First-principles data

* Cs₂SrI₂Cl₂ [No. 139]: r²SCAN+rVV10 in-plane electron effective mass m*_ab 0.36 m_0, conduction-band effective mass along c 0.37 m_0
* AcBr₃ (actinium tribromide) [No. 176]: r²SCAN+rVV10 in-plane electron effective mass m*_ab 0.74 m_0, conduction-band effective mass along c 0.84 m_0